We ran linear response in r2SCAN on Mn5Si3-type Zr5Si3 in P6_3/mcm, No. 193 and found that its electron-phonon coupling constant is 0.26.
When Ba3GaGe3 (barium gallium germanide) in Imm2, No. 44 is calculated with linear response in r2SCAN, the electron-phonon coupling constant is 0.68.